DFT results

We ran vdW-DF3-opt2 on tetragonal bismuth oxide iodide in P4/nmm and found that its unit cell volume is 147.4 Å³ and its number of formula units Z is 2.